r2SCAN with the coupling to phonons gives hexagonal PtPb a Sommerfeld coefficient γ in r2SCAN of 4.00 mJ/(mol K²).
r2SCAN with the coupling to phonons gives orthorhombic Ba₂Sr₂Sn₃Si (space group Imm2) a Sommerfeld coefficient γ in r2SCAN of 6.58 mJ/(mol K²).
r2SCAN with the coupling to phonons gives cubic LiSc₂Al (space group Fm3̄m) a Sommerfeld coefficient γ in r2SCAN of 7.39 mJ/(mol K²).
r2SCAN with the coupling to phonons predicts that CsCl-type LiTl has a Sommerfeld coefficient γ in r2SCAN of 2.81 mJ/(mol K²).
r2SCAN with the coupling to phonons gives tetragonal YPd₂Si₂ (space group I4/mmm) a Sommerfeld coefficient γ in r2SCAN of 6.73 mJ/(mol K²).
r2SCAN with the coupling to phonons gives cubic Nb₆RhIn (space group Pm3̄) a Sommerfeld coefficient γ in r2SCAN of 48.18 mJ/(mol K²).
r2SCAN with the coupling to phonons gives Ag5Ge (space group R32) a Sommerfeld coefficient γ in r2SCAN of 6.41 mJ/(mol K²).
r2SCAN with the coupling to phonons predicts that cubic Sn₄P₃S (space group Pm3̄m) has a Sommerfeld coefficient γ in r2SCAN of 12.23 mJ/(mol K²).
r2SCAN with the coupling to phonons gives cubic TiTc₂Si (space group Fm3̄m) a Sommerfeld coefficient γ in r2SCAN of 15.05 mJ/(mol K²).
r2SCAN with the coupling to phonons predicts that hexagonal Zr₅Pb₃Se (space group P6₃/mcm) has a Sommerfeld coefficient γ in r2SCAN of 9.00 mJ/(mol K²).
r2SCAN with the coupling to phonons predicts that cubic NaThRuH₆ (space group F4̄3m) has a Sommerfeld coefficient γ in r2SCAN of 7.29 mJ/(mol K²).
r2SCAN with the coupling to phonons predicts that orthorhombic Ac₃Rh₂Au₂ (space group Cmmm) has a Sommerfeld coefficient γ in r2SCAN of 18.12 mJ/(mol K²).